First-principles data

Mg3Zn3Se5Te [P3m1]
functional: HSE06
unit cell volume: 307.8 Å³
number of atoms in the cell: 12

BaIn2SrZn2 [P-3m1]
functional: HSE06
cell volume V: 176.6 Å³
number of formula units Z: 1

Au8In2SnPbSb4 [Cmmm]
functional: HSEsol
volume of the conventional unit cell (32 atoms): 723.3 Å³

Mo4Al [I4/m]
functional: r2SCAN
unit cell volume: 154.1 Å³
number of formula units Z: 2

MgPb4S4Se [I4/m]
functional: PET-MAD-S 1.6 (machine-learned potential)
cell volume V: 514.0 Å³
number of formula units Z: 2

Cd5OS4 [I-4m2]
functional: r²SCAN+D4
unit cell volume (20 atoms): 457.8 Å³

InLa4Si4Sn [P4/m]
functional: PET-OMAD-S (machine-learned potential)
cell volume: 241.9 Å³
number of formula units Z: 1

HKSe [P21/m]
functional: PBE0
remark: doubtful: it relaxed to a cell whose proportions differ from the given one's by over 8%
unit cell volume: 158.6 Å³
number of formula units Z: 2

HgPbS2 [R-3m]
functional: LDA
volume of the conventional unit cell (hexagonal axes, 12 atoms): 268.1 Å³
volume per atom: 22.34 Å³

CuFrS4Sm2 [Cmcm]
functional: r²SCAN+rVV10
unit cell volume (32 atoms): 812.2 Å³

β-MoSi2
functional: SevenNet-l3i5 (machine-learned potential)
unit cell volume (Z = 3): 122.1 Å³
volume per atom: 13.56 Å³

BaCdNaSb [F-43m]
functional: SevenNet-0 (machine-learned potential)
unit cell volume: 534.2 Å³
number of formula units Z: 4
volume per atom: 33.38 Å³

pyrochlore Lu2Hf2O7 [Fd-3m]
functional: PBE
unit cell volume: 1117 Å³
number of formula units Z: 8

YFe2Ge2 [I4/mmm]
functional: r2SCAN
volume of the unit cell (Z = 2): 167.1 Å³

Be8P16RuSi4Sn3 [I-4]
functional: r2SCAN
cell volume (64 atoms): 1144 Å³

NbVN2 [P-6m2]
functional: PBEsol
cell volume: 38.22 Å³
number of atoms in the cell: 4
volume per atom: 9.556 Å³